DFT results

crystal, symmetry, case, theory, remark, highest power factor over relaxation time (300 K) [×10¹⁰ W/(m K² s)], highest power factor over relaxation time (600 K) [×10¹⁰ W/(m K² s)], highest power factor over relaxation time (900 K) [×10¹⁰ W/(m K² s)]
orthorhombic Bi2SiO5, "Cmc21, #36", p-type transport, HSE06 with spin–orbit coupling, -, 8.1, 19, 26
CdZnSe2, "R3m, #160", p-type transport, r2SCAN with spin–orbit coupling, -, 6.5, 21, 41
YAl3O6, C2/c, holes, HSE06 with spin–orbit coupling, -, 9.6, 17, 20
LaSe2, P21/c, holes, HSE06 with spin–orbit coupling, -, 30, 58, 81
PbTi2O6, "C2/m, #12", n-type conduction, HSE06 with spin–orbit coupling, -, 7.0, 20, 34
pyrochlore La2Ti2O7, -, p-type transport, r2SCAN with spin–orbit coupling, -, 29, 40, 39
Sr2(NO3)(OH)3, "P-62m, #189", n-type conduction, HSE06 with spin–orbit coupling, -, 5.4, 10, 12
B2 RhAl, -, n-type conduction, HSE06 with spin–orbit coupling, -, 0.60, 2.4, 6.4
Ba2BiSbS5, "Cmc21, #36", n-type conduction, HSE06 with spin–orbit coupling, -, 3.0, 8.4, 15
SrCa3Si2, Pmc21, electrons, r2SCAN with spin–orbit coupling, "The undoped crystal's own electrons and holes change the coefficient by 10 μV/K or more up to 10¹⁹ per cm³ at 900 K, and the second set's often at heavier doping and lower temperature too. Those values hang on the gap, and on giving electrons and holes the same relaxation time. r2SCAN usually makes a gap too narrow. HSE06 gives these bands a gap of 0.81 eV", 6.3, 21, 36
ZrTi2O6, Cm, electrons, r2SCAN with spin–orbit coupling, -, 9.8, 19, 23
cristobalite-like GeSe2, "I-42d, #122", n-type conduction, HSE06 with spin–orbit coupling, -, 6.7, 22, 43